DFT results

r²SCAN+U predicts that CaAg2PuCl8 in P2/m has a calculated Eg^dir of 0.43 eV and a calculated band gap with SOC of 0.45 eV.